[DFT-r2SCAN] CaPt2Si [P6222]: bulk modulus = 132 GPa
[DFT-r2SCAN] Sn4AgCu [No. 15]: density of states at the Fermi level with spin-orbit coupling = 0.38 per eV per atom
[r2SCAN+rVV10] Sn3GaBa4 [No. 25]: mass per unit volume = 5.29 g/cm³, E_compound − E_competing phases = 37 meV/atom, atomisation energy per atom = 3.56 eV per atom, DOS at the Fermi level = 0.38 per eV per atom
[r2SCAN with spin–orbit coupling] FeTa2B2 [No. 71]: μ₀M_spin = 0.42 T
[DFT-r2SCAN] Al4CuScGe2 [No. 166]: lattice constant a = 4.078 Å, lattice constant c = 29.71 Å, mass per unit volume = 4.212 g/cm³, mean nearest-neighbour distance = 2.517 Å, minimum first-shell coordination distance d_min of Al = 2.434 Å, longest Al–neighbour distance in the first coordination sphere = 2.909 Å
[DFT-r2SCAN] GaZnBaGe2 [No. 119]: zz component of the Ge electric-field-gradient tensor in its principal axis system = -6.36 ×10²¹ V/m², electric field gradient asymmetry η at the germanium nucleus = 0.68, magnitude of e²qQ/h at the Ge site = 30.2 MHz, maximum germanium nuclear quadrupole resonance (NQR) frequency = 4.83 MHz
[DFT-PBEsol] AlScN2 [No. 160]: calculated Eg = 2.67 eV
[DFT-r2SCAN] HfPt2O6 [No. 31]: highest principal lattice thermal conductivity (LTC) at room temperature from an r2SCAN phonon BTE calculation = 45.44 W/m-K, κ_lat/α_linear (r2SCAN, 300 K) = 7.71 MW/m